First-principles data

According to r2SCAN, CaHf2N3 [Immm] has an energy above hull of 197 meV/atom, a cohesive energy of 6.53 eV/atom, a states at Fermi level of 0.32 per eV per atom, an unenhanced Sommerfeld coefficient of 4.56 mJ/(mol K²), a density of 8.65 g/cm³ and a formation energy with spin-orbit coupling of -1.663 eV/atom.
At the r²SCAN+rVV10 level, amorphous As31Te69 (remark: a learned potential made the glass) shows a vibrational entropy at 300 K of 5.82 k_B per atom and a zero-point energy of 19.3 meV/atom.
At the r2SCAN level, WC-type tantalum arsenide (TaAs) shows an energy above hull of 0.0 meV/atom, a cohesive energy of 6.05 eV/atom, a states at Fermi level of 0.14 per eV per atom, an unenhanced Sommerfeld coefficient of 0.66 mJ/(mol K²), a density of 12.24 g/cm³ and a formation energy with spin-orbit coupling of -0.636 eV/atom.
According to r²SCAN+rVV10, amorphous Si21.8Al8.9Ba6.3O63.1 (remark: a learned potential made the glass) has a vibrational entropy at 300 K of 2.00 k_B per atom and a zero-point energy of 93.7 meV/atom.